DFT results

* NdMn2O5 [Pbam]: r²SCAN+U F<sub>vib</sub> including zero-point energy at 50 K 71 meV atom⁻¹, F<sub>vib</sub> including zero-point energy at 100 K 70 meV atom⁻¹, F<sub>vib</sub> including zero-point energy at 200 K 63 meV atom⁻¹, F<sub>vib</sub> including zero-point energy at 298 K 49 meV atom⁻¹, F<sub>vib</sub> including zero-point energy at 600 K -29 meV atom⁻¹, F<sub>vib</sub> including zero-point energy at 1000 K -187 meV atom⁻¹
* ordered CdSe<sub>0.25</sub>S<sub>0.75</sub> [P-43m]: Stillinger-Weber (force field) mixing energy relative to CdS and CdSe in the F-43m structure 4.061 meV atom⁻¹
* nickel(III) sulfide [R-3]: MACE-MPA-0 (machine-learned potential) formation energy per atom -0.28 eV/atom
* Zr3TaSe8 [C2/m]: rVV10 density of states within about 0.4 eV of the Fermi energy 0.349 states/eV per atom, total energy with respect to the R-3m-ordered phase -0.048 meV atom⁻¹
* As3 P1 S2 Sc6 [C2/m]: r2SCAN meta-GGA (remark: metallic, and in good metals electrons carry most of the heat) ratio of bulk to shear moduli (K/G) 1.43, longitudinal acoustic velocity 6.65 km s⁻¹, speed of sound (transverse waves) 4.00 km s⁻¹, Debye velocity 4.42 km s⁻¹, T<sub>D</sub> 491 K, minimum lattice contribution to the thermal conductivity 1.1 W m-1 K-1
* double perovskite strontium yttrium tantalate, electrons as charge carriers: HSE06 + spin-orbit coupling maximum PF/τ at room temperature with a Seebeck coefficient of at least 100 μV/K in magnitude 10 ×10¹⁰ W/(m K² s)
* Ba2 Cu2 In1 [Cmmm]: r2SCAN meta-GGA (remark: metallic, and in good metals electrons carry most of the heat) ratio of bulk to shear moduli (K/G) 1.78, longitudinal acoustic velocity 2.94 km s⁻¹, speed of sound (transverse waves) 1.67 km s⁻¹, Debye velocity 1.85 km s⁻¹, T<sub>D</sub> 178 K, minimum lattice contribution to the thermal conductivity 0.36 W m-1 K-1
* aluminum oxyfluoride [Pnma]: r²SCAN shifted to the HSE06 gap n<sub>a</sub>(589 nm) 1.53, refractive index n along [010] at λ = 589 nm 1.53, refractive index at 589 nm for light polarized along c 1.52